We ran r2SCAN+SOC on IrCaCsH$_{6}$ (F$\bar{4}$3m) and found that its unit cell volume is 518.6 Å³ and its number of atoms in the cell is 36.